[r²SCAN+U+rVV10] NaTl2VCl6 (#12): conventional cell volume = 538.8 Å³, number of formula units Z = 2
[rev-vdW-DF2] WHfS3Te (#156): volume of the unit cell (Z = 1) = 126.4 Å³
[SevenNet-l3i5 (machine-learned potential)] SrZn4 (#139): cell volume = 202.9 Å³, number of atoms in the cell = 10
[PBE] La2MnVO6 (#225) (remark: not the ground state): volume of the conventional unit cell = 481.6 Å³, number of atoms in the cell = 40, volume per atom = 12.04 Å³
[PBEsol] ScAlN2 (P4/mmm): cell volume V (4 atoms) = 39.71 Å³
[r²SCANh] CrRuO4 (Cmmm): cell volume (Z = 2) = 120.8 Å³, volume per atom = 10.07 Å³
[PBEsol] Zn2SSe (R3m): unit-cell volume (hexagonal axes) = 248.4 Å³, number of formula units Z = 3
[r²SCAN] Y2Ag3AuAl4 (P-4m2): unit cell volume = 197.2 Å³, number of formula units Z = 1
[r²SCAN] ordered Ga0.75Al0.25N (#6): unit cell volume (8 atoms) = 89.04 Å³
[GAM] LaPd5Sn2 (#139): volume of the unit cell (Z = 2) = 308.4 Å³
[WC] Co2GaGe (Fm-3m): unit-cell volume = 189.5 Å³, number of atoms in the cell = 16, volume per atom = 11.85 Å³
[PBEsol] MgCdGe2O6 (#146): volume of the unit cell (hexagonal axes, 30 atoms) = 316.4 Å³
[SCAN] Tl2TeBr6 (#128): cell volume (18 atoms) = 600.3 Å³, volume per atom = 33.35 Å³
[r²SCAN] Y2ScAlN (#123): unit cell volume = 100.9 Å³, number of formula units Z = 1
[r²SCAN+rVV10] K2BeSnS4 (#121): cell volume V = 361.9 Å³, number of formula units Z = 2, volume per atom = 22.62 Å³
[AM05] Cu9InSn2 (#187): volume of the conventional unit cell (12 atoms) = 176.3 Å³
[AM05] BaIn2 (Imma): volume of the conventional unit cell = 377.2 Å³, number of formula units Z = 4
[PBEsol] Al5MoRh4 (P4/mmm): volume of the unit cell = 134.8 Å³, number of atoms in the cell = 10, volume per atom = 13.48 Å³
[SevenNet-0 (machine-learned potential)] TaW4Mo4 (#139): unit-cell volume (18 atoms) = 293.7 Å³, volume per atom = 16.32 Å³
[HSE06] KI2 (C2/m): cell volume (12 atoms) = 607.1 Å³, volume per atom = 50.59 Å³
[r²SCAN] TaMoB (Fmmm): conventional cell volume (24 atoms) = 308.2 Å³
[LDA] ordered IrGe0.5Si0.5 (#225): unit cell volume = 216.7 Å³, number of atoms in the cell = 16
[PBEsol] La2InAl (P4/mmm): volume of the unit cell = 112.0 Å³, number of formula units Z = 1
[MACE-MPA-0 (machine-learned potential)] ZrAu2 (#139): unit-cell volume (6 atoms) = 115.3 Å³